Calculated properties

With r²SCAN+rVV10, we obtain for In3MgK3Br8 (R-3m, #166) an energy above hull of 62 meV/atom, a cohesive energy of 3.00 eV/atom and a density of 3.43 g/cm³.
Calculations on USr3S7 (Imm2, #44) with r²SCAN+rVV10 yield an energy above hull of 12 meV/atom, a cohesive energy of 4.89 eV/atom, a density of 4.41 g/cm³ and a formation energy with spin-orbit coupling of -1.845 eV/atom.
With r²SCAN+rVV10, we obtain for CH4FMgNa3O7P2 (P21/m, #11) an energy above hull of 49 meV/atom, a cohesive energy of 4.64 eV/atom and a density of 2.53 g/cm³.
With r2SCAN meta-GGA, we obtain for AsAtO5 (Cc, #9) an energy above hull of 0.0 meV/atom, a density of 5.57 g/cm³ and a formation energy with spin-orbit coupling of -0.689 eV/atom.
With r2SCAN meta-GGA, we obtain for Cd2OS (Cm) an energy above hull of 82 meV/atom, a cohesive energy of 2.94 eV/atom and a density of 5.64 g/cm³.
With r²SCAN+rVV10, we obtain for CH3CoNa3O7P2 (P21/m) an energy above hull of 74 meV/atom, a cohesive energy of 4.67 eV/atom and a density of 2.74 g/cm³.
Calculations on BiBaBS4 (P21/m, #11) with r2SCAN meta-GGA yield an energy above hull of 45 meV/atom, a cohesive energy of 4.25 eV/atom, a density of 4.95 g/cm³ and a formation energy with spin-orbit coupling of -1.016 eV/atom.
With r2SCAN meta-GGA, we obtain for RbO3 (P21) an energy above hull of 45 meV/atom, a cohesive energy of 2.98 eV/atom and a density of 3.15 g/cm³.
Calculations on Y3Si5ON9 (Pbcm, #57) with r2SCAN meta-GGA yield an energy above hull of 0.0 meV/atom, a cohesive energy of 6.30 eV/atom and a density of 4.26 g/cm³.
Calculations on Sc2S3 (discandium trisulfide) (R-3m, #166) with r²SCAN+rVV10 yield an energy above hull of 90 meV/atom, a cohesive energy of 5.66 eV/atom and a density of 2.75 g/cm³. In the lab, Sc2S3 (Fddd) shows a cohesive energy of 5.71 eV per atom (heats of formation). In the lab, Sc2S3 (orthorhombic, Fddd) shows a density of 2.91 g/cm³ (298 K).
Calculations on FrCoTiOF5 (Imma) with r²SCAN+U yield an energy above hull of 17 meV/atom, a density of 5.16 g/cm³ and a formation energy with spin-orbit coupling of -3.065 eV/atom.
Calculations on Rb4AcNp3O12 (Im-3m) with r2SCAN meta-GGA yield an energy above hull of 36 meV/atom, a cohesive energy of 5.62 eV/atom, a density of 7.20 g/cm³ and a formation energy with spin-orbit coupling of -2.969 eV/atom.